Calculated properties

## MnCoGe4 (Aea2)
r²SCAN results
magnetic moment per formula unit: 2.77 μB

## LaNiHgH2 (P6_3/mmc)
r²SCAN results
total spin moment: 0.00 μB/formula unit